Simulation summary

At the r²SCAN with HSE06 band edges level, the Zr self-interstitial in Sr2ZrO4 (Pbam, no. 55) (remark: further charges may be stable) shows a transition level above valence band (+1/0) of 4.26 eV and a transition level below conduction band (+1/0) of 0.85 eV. At the r²SCAN+U level, PbNi(SeO3)2 (Cmc21, no. 36) (remark: without LO-TO splitting) shows a top optical phonon of 818 cm-1. At the HSE06 level, NaMg3AlMo5O20 (P-1, no. 2) shows a computed least direct gap of 5.18 eV and a computed band gap with spin-orbit coupling of 5.18 eV. According to r²SCAN-L, BaCaAg2P2 (P-3m1, no. 164) has a volume of 23 Å³/atom. According to r²SCAN+rVV10, MgAl2Te4 (I-4) has a mean electron mass of 0.55 m_e. At the r2SCAN level, La2O(CN2)2 (C2/c, no. 15) shows an elastic constant (C11) of 168 GPa, an elastic constant (C12) of 65.2 GPa, an elastic constant (C13) of 67.5 GPa, an elastic constant (C22) of 163 GPa, an elastic constant (C23) of 77.3 GPa and an elastic constant (C33) of 145 GPa. At the HSE06+BSE level, POF (P21, no. 4) shows a binding energy of the lowest direct exciton of 1.607 eV, an energy of the lowest bright exciton of 4.011 eV and a refractive index at 589 nm with excitons of 1.808. At the r²SCAN+rVV10 level, C12H12Ag2CoN8 (P-421c, no. 114) shows an other spins edge below the valence band top of 0.09 eV and an other spins edge above the conduction band bottom of 1.26 eV.